Computed values

formula	symmetry	system	method	result
BaSrMgP2	Cmc21	at 300 K	r2SCAN+rVV10	cubic forces at classical thermal displacements percent of harmonic 17; four phonon percent of heat carrying phonons scattering 4; tunnelling percent of conductivity 3
nickel gallium vanadium selenide (NiGaV₃Se₈)	R3m, no. 160	at T = 600 K	DFT-r2SCAN	cubic forces at classical thermal displacements percent of harmonic 26; four phonon percent of heat carrying phonons scattering 11; tunnelling percent of conductivity 14
α-elemental boron	R-3m, no. 166	at T = 300 K	DFT-r2SCAN	cubic forces at classical thermal displacements percent of harmonic 12; four phonon percent of heat carrying phonons scattering 1; tunnelling percent of conductivity 0.00
barium manganese hafnium oxide (Ba₂MnHfO₆)	Fm-3m, no. 225	at T = 300 K	r2SCAN+U	cubic forces at classical thermal displacements percent of harmonic 13; four phonon percent of heat carrying phonons scattering 3; tunnelling percent of conductivity 2
β-zirconium chloronitride	-	at T = 600 K	r2SCAN+rVV10	cubic forces at classical thermal displacements percent of harmonic 17; four phonon percent of heat carrying phonons scattering 9; tunnelling percent of conductivity 2
intermetallic TaMnCoGa	F-43m, no. 216	at T = 300 K	DFT-r2SCAN	cubic forces at classical thermal displacements percent of harmonic 10; four phonon percent of heat carrying phonons scattering 4; tunnelling percent of conductivity 0.00
Sr7Hf(BO3)6	R-3	at 300 K	DFT-r2SCAN	cubic forces at classical thermal displacements percent of harmonic 14; four phonon percent of heat carrying phonons scattering 22; tunnelling percent of conductivity 42
Ca₃Mn₂Ge₃O₁₂ garnet	I4₁/a, no. 88	at T = 300 K	r2SCAN+U	cubic forces at classical thermal displacements percent of harmonic 16; four phonon percent of heat carrying phonons scattering 4; tunnelling percent of conductivity 30
magnesium chromium nitride (Mg₂CrN₃)	Cmc2₁, no. 36	at T = 600 K	DFT-r2SCAN	cubic forces at classical thermal displacements percent of harmonic 22; four phonon percent of heat carrying phonons scattering 13; tunnelling percent of conductivity 5
MnSiF6	R-3	at 300 K	r2SCAN+U	cubic forces at classical thermal displacements percent of harmonic 15; four phonon percent of heat carrying phonons scattering 24; tunnelling percent of conductivity 8
platinum gallium oxide (PtGaO₄)	I4₁md, no. 109	at T = 600 K	DFT-r2SCAN	cubic forces at classical thermal displacements percent of harmonic 17; four phonon percent of heat carrying phonons scattering 8; tunnelling percent of conductivity 5
Na6(SO4)2ClF	Fm-3m	at 300 K	DFT-r2SCAN	cubic forces at classical thermal displacements percent of harmonic 15
CsV₃O₆(SeO₃)₂	P6₃, no. 173	at T = 600 K	DFT-r2SCAN	cubic forces at classical thermal displacements percent of harmonic 20; four phonon percent of heat carrying phonons scattering 15; tunnelling percent of conductivity 38
half-Heusler TbPtSb	-	at T = 600 K	DFT-r2SCAN	cubic forces at classical thermal displacements percent of harmonic 22; four phonon percent of heat carrying phonons scattering 15; tunnelling percent of conductivity 4
alpha-alane (aluminium hydride)	-	at T = 600 K	DFT-r2SCAN	cubic forces at classical thermal displacements percent of harmonic 27; four phonon percent of heat carrying phonons scattering 12; tunnelling percent of conductivity 3
Mg3V2O8	R-3m	at 600 K	DFT-r2SCAN	cubic forces at classical thermal displacements percent of harmonic 21; four phonon percent of heat carrying phonons scattering 10; tunnelling percent of conductivity 16